First-principles data

BiAl(BO3)2 in C2 was studied in r2SCAN shifted to the HSE06 gap, where its refractive index in the long-wavelength limit equals 1.72, its optical permittivity ε_opt equals 2.96, its index of refraction at 589 nm equals 1.74, its birefringence Δn at long wavelengths equals 0.104, its refractive-index anisotropy at 589 nm equals 0.110 and its Abbe number Vd equals 41.
Within r²SCAN, trigonal Ba7O6 in P-3m1 (spin-orbit: if heavy) is found to have a r2SCAN logarithmically averaged phonon energy ħω_log, with the spin-orbit coupling correction if any of 14.3 meV and a product λ⟨ω²⟩ of EPC constant and mean square phonon frequency in r2SCAN, with any SOC correction of 114 meV².
Within r²SCAN, Cu2CdSiTeSe3 in Cm is found to have a 3d orbital population per Cu atom (occupied states) of 9.8, a copper 3d band centre (filled states only, valence band top at zero) of -1.87 eV, a 4d orbital population per Cd atom (occupied states) of 10, a cadmium 4d band centre (filled states only, valence band top at zero) of -9.07 eV, a 3p orbital population per Si atom (occupied states) of 2.3 and a 5s orbital population per Te atom (occupied states) of 1.8.
MnPdCu6 in P-6m2 was studied in r²SCAN, where its interband part of Im ε(ω) at a photon energy of 0.5 eV equals 91, its interband part of Im ε(ω) at a photon energy of 0.75 eV equals 58, its interband part of Im ε(ω) at a photon energy of 1 eV equals 28, its interband part of Im ε(ω) at a photon energy of 1.25 eV equals 17, its interband part of Im ε(ω) at a photon energy of 1.5 eV equals 16 and its interband part of Im ε(ω) at a photon energy of 2 eV equals 19.
Within r2SCAN with HSE06 band edges, V_O in triclinic BaY2Si2O7F2 in P-1 (2i site at (0.29, 0.55, 0.64)) (remark: further charges may be stable) is found to have a zero-phonon line for electron capture in charge state +1 of 3.73 eV, a lattice reorganization energy λ (e⁻ capture, initial q = +1) of 1.49 eV, a ⟨ħω⟩ (e⁻ capture, initial q = +1) of 65 meV, a lower-bound estimate of the Huang–Rhys parameter S for electron trapping in charge state +1 of 22.9, a classical nonradiative multiphonon (NMP) barrier for electron capture in charge state +1 of 0.85 eV and a peak photon energy emitted if electron capture by the +1 charge state is radiative of 2.24 eV.
LiVPb2O6 in R3 was studied in HSE (remark: doubtful: it includes the strain energy of another functional's geometry), where its heat of formation equals -1.61 eV per atom.
tetragonal Mg5Pd4Pt in P4/mmm was studied in GGA-PBEsol, where its heat of formation equals -0.73 eV per atom.
Within r2SCAN+rVV10, triclinic Be3Bi2P4 in P-1 is found to have a heat of formation of -0.22 eV per atom.
rhombohedral Sr3N2 in R-3 was studied in r²SCAN, where its bare plasma frequency ωpl equals 0.29 eV, its root-mean-square Fermi velocity equals 2.01 ×10⁵ m/s, its plasma frequency along the direction where it is lowest equals 0.28 eV and its maximum plasma frequency equals 0.30 eV.
In experiments on CaSe (rock-salt, Fm-3m), the electronic permittivity is 5.1. cubic CaSe in F-43m was studied in r²SCAN, where its ε_elec from r2SCAN equals 3.64.
orthorhombic LiYbTe2 in Imma was studied in PET-OMat-S (machine-learned potential), where its modulus of rigidity (Hill average) equals 24.12 GPa, its modulus of elasticity (Hill average) equals 59.89 GPa, its maximum zone-centre phonon frequency ω_max of the modelled cell equals 226.5 cm⁻¹, its energy relative to the R-3m ordering equals 46.25 meV per atom, its isotropic Poisson ratio (VRH) equals 0.241 and its isotropic aggregate VP equals 3.301 km s⁻¹.
cubic MgAu2Ga in Fm-3m (ε_biax = +2.4% in the (001) plane) was studied in GGA-PBEsol (remark: doubtful: the k-mesh, or the interpolation on it, may be too coarse), where its E(ε) − E(0) equals -0.904 meV per atom and its mean biaxial stress (tension positive) equals 0.133 GPa.
Within r²SCAN, cubic ZrIrBi in F-43m is found to have a 6p orbital population per Bi atom (occupied states) of 3.5 and a bismuth 6p band centre (filled states only, valence band top at zero) of -3.40 eV.
monoclinic BaSc2F8 in C2 was studied in r²SCAN, where its principal component of the electric field gradient at the barium site equals -3.14 ×10²¹ V/m², its barium electric field gradient (EFG) asymmetry parameter equals 0.50, its unsigned quadrupole coupling constant (QCC) of Ba equals 17.9 MHz, its highest pure quadrupole resonance frequency of barium equals 9.34 MHz, its principal component of the electric field gradient at the scandium site equals -1.80 ×10²¹ V/m² and its scandium electric field gradient (EFG) asymmetry parameter equals 0.83.
Within r2SCAN+rVV10, monoclinic AsS2 in P21 (remark: without LO-TO splitting) is found to have an ω_max(Γ) of 493 cm⁻¹.
triclinic InPuSn2Br8 in P-1 was studied in r2SCAN+U, where its hull distance equals 41 meV per atom and its density ρ equals 4.58 g/cm3.